DFT results

- amorphous B49H30N21 at 2.272 g/cm³: r²SCAN+rVV10 (remark: a learned potential made the glass; this method failed its lab check; its conductivities tend to be low) Allen-Feldman thermal conductivity at 600 K 1.90 W m⁻¹ K⁻¹